First-principles data

| Formula | Space group | System | Functional | net magnetization [μB per atom] | lab value |
|---|---|---|---|---|---|
| hexagonal Au3Pd2Li10 | P6/mmm | - | r²SCAN | 0.00 | - |
| orthorhombic Pt3Co2Cr | Cmmm | - | r²SCAN | 0.78 | - |
| Ta2Si | Fddd | - | r²SCAN | 0.00 | - |
| orthorhombic FeTiHf | Imma | - | r²SCAN | 0.08 | - |
| orthorhombic Cr6WV5 | Cmmm | - | r²SCAN | 0.28 | - |
| trigonal Al2CrZr3C2 | P3m1 | - | r²SCAN | 0.24 | - |
| trigonal MnTlSbI6(11-20) surface | P312 | 3.8 Å thin film | HISS | 0.56 | - |
| tetragonal Cu4Ti3 | I4/mmm | - | OFR2 | 0.06 | - |
| tetragonal TaInBe2N4 | I-42m | - | r2SCAN+rVV10 | 0.00 | - |
| monoclinic CrCuBaF7 | Cc | - | r2SCAN+U | 0.20 | - |
| orthorhombic NpThS3 | Pnma | - | r²SCAN | 0.00 | - |
| L12 Pt3Cr | - | - | optB88-vdW+SOC | 0.66 | saturation moment per atom 0.545 μB (Cu3Au type, 0 K, ordered state) |
| orthorhombic Fe2BeO4 | Pnma | - | r2SCAN+U | 0.00 | - |
| trigonal Sc2C | P-3m1 | - | r²SCAN | 0.00 | - |
| 2H-GaP | - | - | r2SCAN+rVV10 | 0.00 | - |
| Cs2CuMnI6 | I4/mmm | - | r2SCAN+U+rVV10 | 0.40 | - |
| tetragonal Rh4NiLa2As3 | P-4m2 | - | r²SCAN | 0.08 | - |
| tetragonal Ga2CuPdLa | P4/nmm | - | r²SCAN | 0.00 | - |
| Cs2CrClBr5 | I4mm | -1.2% biaxial strain in the (001) plane | r²SCAN | 0.23 | - |
| tetragonal ZrY4 | I4/m | - | r²SCAN | 0.03 | - |
| cubic ordered ZnSe0.75S0.25 | P-43m | - | HSE | 0.00 | - |
| cubic HfZnF6 | Fm-3m | - | PBE0 | 0.00 | - |
| monoclinic Cu2Ba2P2Te2O13 | C2/c | - | r²SCAN | 0.00 | - |
| trigonal Ag4La2Ca3 | P-3m1 | - | r²SCAN | 0.11 | - |
| trigonal Fe4SrBaO8 | P-31m | - | r2SCANh | 0.00 | - |
| monoclinic AuAg2F6 | P21/c | - | r²SCAN | 0.11 | - |
| monoclinic UCaNa2Te4 | P2/m | - | r2SCAN+rVV10 | 0.25 | - |
| orthorhombic Ti7B10C2 | Immm | - | r²SCAN | 0.00 | - |
| La2NiSb | Pnma | - | r²SCAN | 0.00 | - |
| GaCo2Zr Heusler alloy | - | ε_biax = +2% in the (001) plane, all other strains zero | rMS-RPBEl | 0.25 | - |
| tetragonal Ga9Mg3O16 | P-4m2 | - | r²SCAN | 0.00 | - |
| double perovskite Ba2MgWO6 | Fm-3m | - | r2SCANh | 0.00 | - |